At the HSE06 hybrid DFT level, rock-salt magnesium selenide (Fm-3m) shows a computed minimum direct energy gap of 3.59 eV. As measured, MgSe (zincblende, F-43m) has a band gap of 4.0 eV. According to rSCAN, zinc-blende ZnSe (+2% (111) biaxial strain) has a lowest zone-center optical phonon frequency (negative if imaginary) of 194.4 cm⁻¹. At the r²SCAN+U level, Cd1 Cl6 Mn2 (Pnnm) shows a ΔHf of -1.53 eV per atom. According to rev-vdW-DF2, LuAsOI (P-3m1) has a crystallographic density Dx of 6.97 g/cm³ and an energy above the convex hull of competing phases of 65 meV per atom. At the r²SCAN, from the Fermi surface level, Ta6NbAl (I212121) shows a mean intraband plasma frequency of 2.50 eV. At the HSE06 multiphonon capture (equal parabolas, linear coupling) plus radiative capture level, Sb in GaN shows a log₁₀ of the hole capture coefficient Cp of -12.2 cm³/s. According to B3LYP, Al2 As2 In1 P1 (I-4m2) (-0.75% (001) biaxial strain) has a computed Eg^dir of 2.490 eV. According to DFT-LDA, B3 zinc oxide (under 8 GPa) has a computed Eg^dir of 0.769 eV. Experimentally, ZnO (zinc blende, F-43m) at ambient pressure has a band gap of 3.27 eV.